Computed values

Compound & Space group & Case & Theory & Average electron effective mass [m0] \\
\hline
orthorhombic Na$_{2}$SiO$_{3}$ & No. 36 & - & r²SCAN & 0.48 \\
orthorhombic TiCrAgSe$_{4}$ & No. 46 & - & r²SCAN & 0.96 \\
trigonal Cd$_{5}$MgCa$_{2}$BaAsP$_{5}$ & No. 156 & - & r2SCAN, over all directions & 0.23 \\
CsPdRhF6 & Imma & - & r²SCAN & 2.50 \\
cubic VNaK$_{2}$Br$_{6}$ & No. 225 & - & r2SCAN+U+rVV10 & 11.00 \\
tetragonal Cs$_{4}$PoSe & No. 123 & - & r2SCAN+rVV10 & 0.33 \\
orthorhombic TiGaBa$_{2}$Te$_{5}$ & No. 36 & - & r2SCAN+rVV10 & 0.43 \\
rhombohedral B$_{2}$Al$_{5}$P$_{7}$ & No. 160 & under an applied pressure of 4 GPa & GGA-PBEsol & 0.36 \\